DFT results

VMn in Pm-3m, no. 221 was studied in r2SCAN+rVV10, where its cell volume V (Z = 1) equals 25.82 Å³.
MgHf3N4 in Pm-3m, no. 221 was studied in DFT-r2SCAN, where its unit-cell volume (8 atoms) equals 90.08 Å³ and its volume per atom equals 11.26 Å³.